Computed values

Calculations on Ta₂VCN₂ (Pm, monoclinic) with DFT-PBEsol yield a cell volume V (6 atoms) of 64.13 Å³ and a volume per atom of 10.69 Å³.

With DFT-PBE, we obtain for Ta (Fm-3m) a cell volume V (4 atoms) of 75.28 Å³.

Calculations on SrCdB₈O₁₄ (Pm, monoclinic) with DFT-r2SCAN yield a cell volume V of 198.0 Å³ and a number of formula units Z of 1.

Calculations on Sc2AlN3 (P21/m) with DFT-r2SCAN yield a cell volume V of 124.4 Å³ and a number of formula units Z of 2.

With DFT-r2SCAN, we obtain for MnNi2Pt3 (Cmmm) a cell volume V (24 atoms) of 327.6 Å³.

With DFT-r2SCAN, we obtain for MnPdGe2 (Pmn21) a cell volume V (16 atoms) of 253.1 Å³.

Calculations on MgGa₂SnN₄ (I-42m, tetragonal) with r2SCAN+rVV10 yield a cell volume V (Z = 2) of 199.8 Å³ and a volume per atom of 12.49 Å³.

With DFT-PBEsol, we obtain for Ca₃Cu₄In₂ (C2/m, monoclinic) a cell volume V of 379.7 Å³ and a number of formula units Z of 2.

Calculations on Fe₂NiPb (P4/mmm, tetragonal) with DFT-r2SCAN yield a cell volume V (Z = 1) of 57.96 Å³ and a volume per atom of 14.49 Å³.

Calculations on Li₂PbRh₂O₆ (C2/m, monoclinic) with DFT-r2SCAN yield a cell volume V of 256.7 Å³ and a number of formula units Z of 2.

With DFT-r2SCAN, we obtain for CdZn₃Te₄ (I-42m, tetragonal) a cell volume V of 477.6 Å³ and a number of formula units Z of 2.

With DFT-HSE06, we obtain for Sr₅Bi₂O₂ (Ima2, orthorhombic) a cell volume V (36 atoms) of 1092 Å³ and a volume per atom of 30.32 Å³.

With DFT-PBEsol, we obtain for Pt₂Ag₃ (P4₂/m, tetragonal) a cell volume V (Z = 2) of 159.0 Å³.

With WC, we obtain for MgAg₂ (Fd-3m, cubic) a cell volume V (24 atoms) of 456.9 Å³ and a volume per atom of 19.04 Å³.

Calculations on SrRhSn₄ (Cmcm, orthorhombic) with DFT-r2SCAN yield a cell volume V of 599.8 Å³, a number of atoms in the cell of 24 and a volume per atom of 24.99 Å³.

With GAM, we obtain for Hf₅Te (C2/m, monoclinic) a cell volume V of 267.0 Å³ and a number of formula units Z of 2.

Calculations on Y3Lu3Ta2O14 (C2) with DFT-r2SCAN yield a cell volume V of 575.3 Å³, a number of formula units Z of 2 and a volume per atom of 13.07 Å³.

With PET-OMat-S (machine-learned potential), we obtain for MgHg₂N₂ (P-3m1, trigonal) a cell volume V of 73.67 Å³, a number of formula units Z of 1 and a volume per atom of 14.73 Å³.

Calculations on Te (Pm-3m) with SevenNet-0 (machine-learned potential) yield a cell volume V (1 atom) of 32.74 Å³ and a volume per atom of 32.74 Å³.

Calculations on ordered Mg₀.₄Zn₀.₆Se₀.₂Te₀.₈ (Imm2, orthorhombic) with DFT (LDA) yield a cell volume V of 557.1 Å³, a number of atoms in the cell of 20 and a volume per atom of 27.86 Å³.

With DFT-PBEsol, we obtain for Lu3CuO6 (P-1) a cell volume V (10 atoms) of 120.5 Å³.

With DFT-r2SCAN, we obtain for MgHg₃Se₄ (Amm2, orthorhombic) a cell volume V of 460.4 Å³, a number of formula units Z of 2 and a volume per atom of 28.78 Å³.

Calculations on CaInVF₆ (P312, trigonal) with DFT-r2SCAN yield a cell volume V of 159.3 Å³ and a number of atoms in the cell of 9.

Calculations on FeCo₃Ni₈ (P-31m, trigonal) with HSE12s yield a cell volume V of 151.8 Å³ and a number of formula units Z of 1.

Calculations on AcF₃ (P6₃/mmc, hexagonal) with DFT-r2SCAN yield a cell volume V (8 atoms) of 121.2 Å³ and a volume per atom of 15.15 Å³.

Calculations on ordered K₀.₅Li₀.₅BeAs (P-3m1, trigonal) with r2SCAN+rVV10 yield a cell volume V (6 atoms) of 111.7 Å³ and a volume per atom of 18.61 Å³.

Calculations on Y₂RhAl₄Ge₂ (I4/mmm, tetragonal) with PET-OMat-S (machine-learned potential) yield a cell volume V (18 atoms) of 348.1 Å³.

With DFT-r2SCAN, we obtain for GdGa3O6 (C2/m) a cell volume V of 250.2 Å³ and a number of formula units Z of 2.

Calculations on PdPt₃S₄ (C2/m, monoclinic) with SOGGA yield a cell volume V (Z = 2) of 261.7 Å³.

With r2SCAN+rVV10, we obtain for Zn7Se5Br4 (I-4m2) a cell volume V of 791.0 Å³, a number of formula units Z of 2 and a volume per atom of 24.72 Å³.

With DFT-HSE06, we obtain for CuV₂O₆ (P-1, triclinic) a cell volume V (9 atoms) of 118.3 Å³ and a volume per atom of 13.14 Å³.

With BLYP, we obtain for CdIn2S4 (I4/m) a cell volume V (14 atoms) of 426.2 Å³.